Computed values

Formula & Symmetry & Functional & States at the Fermi level per eV per atom of its element (Sc 3d) & States at the Fermi level per eV per atom of its element (Rh 4d) & States at the Fermi level per eV per atom of its element (Pd 4d) & States at the Fermi level per eV per atom of its element (In 5s) & States at the Fermi level per eV per atom of its element (In 5p) \\
\hline
Sc5Rh2PdIn2 & P4/mbm & r²SCAN & 0.74 & 0.24 & 0.088 & 0.057 & 0.32 \\